First-principles data

r2SCAN+rVV10 run on R-3m RbTmS2(10-14) deposited on I-42d ZnSnAs2(110) finished: work per unit area to separate the interface into two free surfaces = 0.56 J m⁻², closest atomic contact across the interface = 2.45 Å, interface dipole = -1.36 eV
r²SCAN run on tetragonal BiGd5Ni2(001) surface (I4/mcm, no. 140), slab: large finished: r2SCAN-calculated oxygen adsorption energy ΔE_O = -3.012 eV
HSE06 run on tetragonal Ni2B (dinickel boride) (I4/mcm, no. 140), Ta_Ni defect, site fraction 1/16 (remark: doubtful: it includes the strain energy of another functional's geometry) finished: energy of substitution = -0.48 eV
r2SCAN+rVV10 shifted to the HSE06 gap run on MoO3-II (P21/m) finished: refractive index at 51° from [001] at a wavelength of 589 nm = 2.30, refractive index along the b axis at 589 nm = 2.36, index of refraction at 37° to the a-axis for a wavelength of 589 nm = 2.57 [experimental value: MoO3 (Pnma): refractive index 2.3]